First-principles data

We ran PET-MAD-S 1.6 (machine-learned potential) on NaGaAs in C2/m and found that its lowest Γ-point phonon frequency excluding acoustic modes (imaginary reported as negative) is 84.06 cm⁻¹. When La4Ir3Ge in Pmm2 (at 3 GPa) is calculated with r²SCAN, the DOS within ~0.2 eV of E_F is 0.524 states/eV per atom.